formula  space group  functional  result
wurtzite ZnSe  P63mc  Stillinger-Weber (force field)  unit cell volume (4 atoms) 91.09 Å³
BiPd12Sc2Sb  I4/mmm  SOGGA  cell volume V 499.0 Å³; number of atoms in the cell 32
GaIn2P3  P-4m2  DFT-r2SCAN  unit cell volume (12 atoms) 286.1 Å³
C2H3As  Cmc21  r²SCAN+D3(BJ)  cell volume V 333.7 Å³; number of formula units Z 4
PtRhCaSi2  I-4m2  DFT (LDA)  volume of the unit cell 162.3 Å³; number of atoms in the cell 10; volume per atom 16.23 Å³
Ag2CaSi2  I4/mmm  HSEsol  conventional cell volume 186.3 Å³; number of atoms in the cell 10; volume per atom 18.63 Å³
PdRhNiV  I-4m2  DFT-r2SCAN  cell volume (Z = 2) 104.2 Å³
CuWTi2  P4/mmm  DFT-PBEsol  volume of the unit cell (4 atoms) 59.38 Å³
CdPb2Te3  I4/mmm  DFT-r2SCAN  unit cell volume 393.5 Å³; number of atoms in the cell 12; volume per atom 32.79 Å³
calcium-ferrite-type Co2CaO4  -  r²SCAN+U  unit-cell volume 261.5 Å³; number of formula units Z 4
SnMgO2  Pmm2  DFT (LDA)  volume of the unit cell (12 atoms) 194.3 Å³
MnMoNb6  Cmmm  MACE-MPA-0 (machine-learned potential)  conventional cell volume (16 atoms) 272.4 Å³; volume per atom 17.03 Å³
MoMg3O6  R3  DFT-r2SCAN  conventional cell volume (hexagonal axes, Z = 3) 314.1 Å³
C9H10ClNO2  P-1  r²SCAN+rVV10  volume of the conventional unit cell 437.0 Å³; number of atoms in the cell 46; volume per atom 9.500 Å³
PdCoZr4As2  Pm  DFT-r2SCAN  cell volume V (Z = 1) 147.5 Å³
NiRhY  Imma  vdW-DF-cx  unit cell volume 192.7 Å³; number of atoms in the cell 12